Calculated properties

Crystal; Space group; Method; Result
orthorhombic Y6CdSi2; Immm; r²SCAN; "conventional cell volume 957.6 Å³; number of formula units Z 4"
CdSe; P42/mnm; PET-OMat-S (machine-learned potential); "conventional cell volume (8 atoms) 251.7 Å³; volume per atom 31.46 Å³"
rhombohedral Pb2CdSnSe4; R-3m; LDA; volume of the unit cell (hexagonal axes, 24 atoms) 608.7 Å³
Ti2AlN; P63/mmc; PET-OMAD-S (machine-learned potential); "unit cell volume 102.9 Å³; number of formula units Z 2; volume per atom 12.86 Å³"
trigonal Al4N3P; P3m1; r²SCAN; "conventional cell volume 99.78 Å³; number of atoms in the cell 8"
orthorhombic SrSb2Te8Se2; C2221; HSEsol; "unit cell volume 1748 Å³; number of atoms in the cell 52"
SnGeSi; P3m1; GFN1-xTB (tight binding); "unit cell volume (6 atoms) 157.5 Å³; volume per atom 26.24 Å³"
B27-titanium monoboride; -; r²SCAN+D3(BJ); "cell volume 83.42 Å³; number of atoms in the cell 8"
tetragonal NaAlSe2; I4/mcm; PBEsol; cell volume (16 atoms) 357.9 Å³
hexagonal Ru5Ni; P-6m2; r²SCAN; "volume of the unit cell (6 atoms) 78.56 Å³; volume per atom 13.09 Å³"
trigonal TiCrSi3C5; P3m1; r²SCAN; unit cell volume (10 atoms) 111.0 Å³
cubic Cu13CrSi3S16; P-43n; r²SCAN; "conventional cell volume 1130 Å³; number of atoms in the cell 66"
trigonal ordered Sn0.375Ge0.3125Si0.3125; P3m1; PET-OMat-S+D3(BJ) (machine-learned potential); volume of the unit cell (16 atoms) 423.7 Å³
trigonal FrKAu2Te2; P-3m1; MS-B86bl; "cell volume V 215.1 Å³; number of formula units Z 1"
tetragonal Tm3S4; I4/mmm; r²SCAN+rVV10; cell volume V (Z = 2) 308.6 Å³
orthorhombic dicadmium stannate (Cd2SnO4); Pbam; HISS; unit cell volume (14 atoms) 174.0 Å³
ScPS4; I-4; PET-OMAD-S+D3(BJ) (machine-learned potential); "conventional cell volume 241.2 Å³; number of formula units Z 2"
orthorhombic Sc2TiO5; Cmcm; SOGGA; cell volume V (Z = 4) 395.2 Å³
tetragonal CdNi(CN)4; I4/mmm; r²SCAN; volume of the conventional unit cell (Z = 2) 382.6 Å³
tetragonal Zr3SnO8; I-42m; r²SCAN; cell volume (24 atoms) 273.5 Å³
tetragonal FePt3Cu2; P4/mmm; r²SCAN; "cell volume (Z = 1) 81.76 Å³; volume per atom 13.63 Å³"
MgCu2-type CeNi2; -; r²SCAN; "cell volume V 361.4 Å³; number of atoms in the cell 24; volume per atom 15.06 Å³"
monoclinic Al2InBNP3; Cm; r²SCAN; "cell volume 268.4 Å³; number of formula units Z 2"
matlockite-type BaFCl; P4/nmm; PBEsol; unit cell volume (6 atoms) 135.2 Å³